| Crystal | Space group | Theory | Result |
|---|---|---|---|
| LiB2AsO6 | No. 148 | r2SCAN shifted to the HSE06 gap | long-wavelength limit of the optical refractive index n∞ 1.76; ε∞ 3.10; index of refraction at 589 nm 1.78; birefringence in the long-wavelength limit 0.107; Δn at 589 nm 0.113; Abbe no. 61 |
| CsYPuBr6 | No. 163 | r2SCAN+rVV10 shifted to the HSE06 gap | long-wavelength limit of the optical refractive index n∞ 1.87; ε∞ 3.50; index of refraction at 589 nm 1.43; birefringence in the long-wavelength limit 0.182; Δn at 589 nm 0.530; optical absorption edge at 1 μm⁻¹ (direct transitions only) 1.70 eV |
| AgMnIrCl6 | No. 163 | r2SCAN+U shifted to the HSE06 gap | long-wavelength limit of the optical refractive index n∞ 2.04; ε∞ 4.17; index of refraction at 589 nm 2.12; birefringence in the long-wavelength limit 0.019; Δn at 589 nm 0.018; Abbe no. 17 |
| Fr2LiCrF6 | No. 164 | r2SCAN+U shifted to the HSE06 gap | long-wavelength limit of the optical refractive index n∞ 1.54; ε∞ 2.36; index of refraction at 589 nm 1.55; birefringence in the long-wavelength limit 0.011; Δn at 589 nm 0.012; Abbe no. 81 |
| Ac3WO7 | No. 63 | r2SCAN+U shifted to the HSE06 gap | long-wavelength limit of the optical refractive index n∞ 2.15; ε∞ 4.61; index of refraction at 589 nm 2.21; birefringence in the long-wavelength limit 0.033; Δn at 589 nm 0.040; optical absorption edge at 1 μm⁻¹ (direct transitions only) 1.78 eV |
| AgBiCl4 | C2/c | r2SCAN shifted to the HSE06 gap + SOC | long-wavelength limit of the optical refractive index n∞ 2.09; ε∞ 4.37; index of refraction at 589 nm 2.21; birefringence in the long-wavelength limit 0.093; Δn at 589 nm 0.142; Abbe no. 11 |
| BiGa2Al(BO3)4 | No. 5 | r2SCAN shifted to the HSE06 gap | long-wavelength limit of the optical refractive index n∞ 1.88; ε∞ 3.52; index of refraction at 589 nm 1.90; birefringence in the long-wavelength limit 0.081; Δn at 589 nm 0.086; Abbe no. 44 |
| KMgAuSe2 | Cmme | r2SCAN+rVV10 shifted to the HSE06 gap | long-wavelength limit of the optical refractive index n∞ 2.31; ε∞ 5.32; index of refraction at 589 nm 2.45; birefringence in the long-wavelength limit 0.060; Δn at 589 nm 0.037; Abbe no. 12 |
| Na2LiLaCl6 | No. 146 | r2SCAN+rVV10 shifted to the HSE06 gap | long-wavelength limit of the optical refractive index n∞ 1.65; ε∞ 2.74; index of refraction at 589 nm 1.67; birefringence in the long-wavelength limit 0.006; Δn at 589 nm 0.006; Abbe no. 47 |
| C7H7N5S | No. 15 | r2SCAN+rVV10 shifted to the HSE06 gap | long-wavelength limit of the optical refractive index n∞ 1.89; ε∞ 3.58; index of refraction at 589 nm 1.98; birefringence in the long-wavelength limit 0.540; Δn at 589 nm 0.656; Abbe no. 12 |
| KCr2Cl6 | No. 162 | r2SCAN+U+rVV10 shifted to the HSE06 gap | long-wavelength limit of the optical refractive index n∞ 2.45; ε∞ 6.00; index of refraction at 589 nm 1.83; birefringence in the long-wavelength limit 1.536; Δn at 589 nm 0.255; optical absorption edge at 1 μm⁻¹ (direct transitions only) 0.59 eV |
| KCoUSe3 | No. 63 | r2SCAN+rVV10 shifted to the HSE06 gap | long-wavelength limit of the optical refractive index n∞ 2.63; ε∞ 6.91; index of refraction at 589 nm 3.23; birefringence in the long-wavelength limit 0.550; Δn at 589 nm 1.522; optical absorption edge at 1 μm⁻¹ (direct transitions only) 1.83 eV |
| Li2ZrGeSe4 | P2/m | r2SCAN shifted to the HSE06 gap | long-wavelength limit of the optical refractive index n∞ 3.25; ε∞ 10.6; index of refraction at 589 nm 4.59; birefringence in the long-wavelength limit 0.716; Δn at 589 nm 2.930; optical absorption edge at 1 μm⁻¹ (direct transitions only) 1.48 eV |
| NaSr2YSe4 | No. 10 | r2SCAN+rVV10 shifted to the HSE06 gap | long-wavelength limit of the optical refractive index n∞ 2.29; ε∞ 5.26; index of refraction at 589 nm 2.44; birefringence in the long-wavelength limit 0.076; Δn at 589 nm 0.104; optical absorption edge at 1 μm⁻¹ (direct transitions only) 3.31 eV |
| C5H5NO3SZn | P21/c | r2SCAN+rVV10 shifted to the HSE06 gap | long-wavelength limit of the optical refractive index n∞ 1.74; ε∞ 3.04; index of refraction at 589 nm 1.78; birefringence in the long-wavelength limit 0.166; Δn at 589 nm 0.181; Abbe no. 32 |
| SrCaPdO3 | C2/m | r2SCAN shifted to the HSE06 gap | long-wavelength limit of the optical refractive index n∞ 2.18; ε∞ 4.73; index of refraction at 589 nm 2.28; birefringence in the long-wavelength limit 0.225; Δn at 589 nm 0.293; optical absorption edge at 1 μm⁻¹ (direct transitions only) 3.36 eV |
| C4H10N8O6Sr | P-1 | r2SCAN+rVV10 shifted to the HSE06 gap | long-wavelength limit of the optical refractive index n∞ 1.76; ε∞ 3.09; index of refraction at 589 nm 1.84; birefringence in the long-wavelength limit 0.511; Δn at 589 nm 0.663; optical absorption edge at 1 μm⁻¹ (direct transitions only) 2.99 eV |
| LaCu3Te3 | R-3 | r2SCAN+rVV10 shifted to the HSE06 gap | long-wavelength limit of the optical refractive index n∞ 3.32; ε∞ 11.0; index of refraction at 589 nm 4.67; birefringence in the long-wavelength limit 0.126; Δn at 589 nm 0.411; optical absorption edge at 1 μm⁻¹ (direct transitions only) 1.85 eV |
| ordered BiSI0.5Cl0.5 | No. 25 | r2SCAN shifted to the HSE06 gap + SOC | long-wavelength limit of the optical refractive index n∞ 3.25; ε∞ 10.6; index of refraction at 589 nm 3.96; birefringence in the long-wavelength limit 0.894; Δn at 589 nm 1.477; optical absorption edge at 1 μm⁻¹ (direct transitions only) 1.42 eV |
| Rb2PdI4 | No. 123 | r2SCAN+rVV10 shifted to the HSE06 gap | long-wavelength limit of the optical refractive index n∞ 1.95; ε∞ 3.82; index of refraction at 589 nm 2.09; birefringence in the long-wavelength limit 0.334; Δn at 589 nm 0.485; optical absorption edge at 1 μm⁻¹ (direct transitions only) 2.78 eV |
| SrAgBiSe3 | No. 11 | r2SCAN shifted to the HSE06 gap + SOC | long-wavelength limit of the optical refractive index n∞ 3.16; ε∞ 10.0; index of refraction at 589 nm 3.93; birefringence in the long-wavelength limit 0.145; Δn at 589 nm 0.258; optical absorption edge at 1 μm⁻¹ (direct transitions only) 1.38 eV |
| CaMgGeCl6 | P42nm | r2SCAN+rVV10 shifted to the HSE06 gap | long-wavelength limit of the optical refractive index n∞ 1.89; ε∞ 3.55; index of refraction at 589 nm 1.94; birefringence in the long-wavelength limit 0.035; Δn at 589 nm 0.035; Abbe no. 24 |
| TlGeCl2F | No. 11 | r2SCAN+rVV10 shifted to the HSE06 gap | long-wavelength limit of the optical refractive index n∞ 1.91; ε∞ 3.66; index of refraction at 589 nm 1.97; birefringence in the long-wavelength limit 0.150; Δn at 589 nm 0.182; Abbe no. 21 |
| FrRuF6 | No. 166 | r2SCAN shifted to the HSE06 gap | long-wavelength limit of the optical refractive index n∞ 1.61; ε∞ 2.60; index of refraction at 589 nm 1.64; birefringence in the long-wavelength limit 0.013; Δn at 589 nm 0.013; Abbe no. 31 |